Task: estimate the r²SCAN result for K2Mg(CO3)2 (potassium magnesium carbonate) [R-3m].
Answer: specific heat cv at 298 K 0.820 J g⁻¹ K⁻¹

Task: estimate the r2SCAN + spin-orbit coupling result for the Mn-Ir-Zn compound MnIrZn2 [I4/mmm].
Answer: spin magnetization 0.90 T

Task: estimate the HSE06 result for the (001) surface of SnSO4 [Pnma] (ending in 2 O over Sn and S, from the bulk band edges).
Answer: surface ionisation energy 7.50 eV

Q: What does r²SCAN give for the Ba-In-Ga compound Ba2InGa7 [P-4m2]?
A: The Ba-5d N(EF) per eV per Ba atom is 0.17, the In-5s N(EF) per eV per In atom is 0.057, the In-5p N(EF) per eV per In atom is 0.17, the Ga-4s N(EF) per eV per Ga atom is 0.035 and the Ga-4p N(EF) per eV per Ga atom is 0.20.

Task: estimate the r²SCAN result for the tantalum iron boride Ta2FeB2 [P4/mbm] (remark: without LO-TO splitting).
Answer: highest-frequency Γ mode without LO–TO splitting 746 cm^-1

Task: estimate the r2SCAN+rVV10 with HSE06 band edges result for the point defect Mg_Cu in thallium copper thorium selenide TlCuThSe3 [Cmcm] (in the growth that favours it most) (remark: further charges may be stable).
Answer: ΔEf(q = +1) with the Fermi energy at the VBM -0.19 eV and ΔEf(q = 0) with the Fermi energy at the VBM 1.83 eV

Q: What does r2SCAN with HSE06 band edges give for aluminum nitride (0001) covered by platinum monogermanide (remark: this method failed its lab check)?
A: The n-type Schottky barrier height is 2.90 eV and the p-type Schottky barrier height is 2.71 eV.

Q: What does HISS+SOC give for the (100) BiBaS2F surface [P4/nmm] (8.4 Å film)?
A: The surface ionisation energy is 5.83 eV.

Q: What does r2SCAN+U with the gap of HSE06, with independent particles give for β-VBaSi2O7?
A: The thin-film extinction coefficient (k) at λ = 365 nm is 0.00 and the refractive index n of the film at 365 nm is 1.81.

Task: estimate the HSE06 + spin-orbit coupling result for HgCdTe2 [Cm].
Answer: intrinsic thermopower at 300 K -637 μV K⁻¹, intrinsic thermopower at 600 K -320 μV K⁻¹ and intrinsic thermopower at 900 K -214 μV K⁻¹

Task: estimate the r²SCAN result for the lanthanum magnesium iridium germanide La2MgIr3Ge4 [P-4m2].
Answer: interband contribution to ε2 at 0.5 eV 52, interband contribution to ε2 at 0.75 eV 55, interband contribution to ε2 at 1 eV 36, interband contribution to ε2 at 1.25 eV 26, interband contribution to ε2 at 1.5 eV 18 and interband contribution to ε2 at 2 eV 11

Q: What does r2SCAN+rVV10 give for C7H8O [P21]?
A: The mean C Bader volume is 10.8 Å^3, the mean H Bader volume is 6.1 Å^3 and the mean O Bader volume is 15.7 Å^3.

Q: What does r²SCAN give for a (103)-oriented surface of cerium silver germanide CeAg2Ge2 [I4/mmm] (outermost layer Ag, subsurface Ge)?
A: The local magnetic moment of the topmost Ce atoms is 0.96 μ_B.

Task: estimate the r2SCAN+rVV10 result for a B2 TmTl(111)/monoclinic zirconia(110) stack.
Answer: d_min (film–substrate) 2.12 Å and interfacial dipole 0.668 eV

Task: estimate the r2SCAN+rVV10 result for Ba2MgSnTe5 [Cmc21].
Answer: Vzz(Mg) 0.99 ×10²¹ V/m², asymmetry parameter of the electric field gradient at Mg 0.41, Mg quadrupolar coupling constant CQ (absolute value) 4.77 MHz, frequency of the uppermost Mg NQR line 1.39 MHz, Vzz(Sn) 4.15 ×10²¹ V/m² and asymmetry parameter of the electric field gradient at Sn 0.62

Task: estimate the r²SCAN result for YPt2O4 [I41/a].
Answer: interband contribution to ε2 at 3 eV 0.86 and interband contribution to ε2 at 5 eV 3.2